Simulation summary

r2SCAN gives Mg3Co8Ni12B6 in Fm-3m, no. 225 an atomic volume of 10.0 Å^3/atom.
r2SCAN gives Y4PdO7 in P-1, no. 2 an atomic volume of 13.3 Å^3/atom.
r2SCAN predicts that Mo2CrRuN4 in P-3m1 has an atomic volume of 9.5 Å^3/atom.
r2SCAN predicts that SrPt4Si4 in I4/m, no. 87 has an atomic volume of 18.1 Å^3/atom.
r2SCAN gives BaCoRuGe2 in I-4m2, no. 119 an atomic volume of 20.5 Å^3/atom.
r2SCAN gives Mo2Rh2Pt in C2/c, no. 15 an atomic volume of 14.6 Å^3/atom.
r2SCAN gives Ir2Co3Ag in P3m1, no. 156 an atomic volume of 13.3 Å^3/atom.
r2SCAN predicts that YIn4N5 in P3m1, no. 156 has an atomic volume of 15.4 Å^3/atom.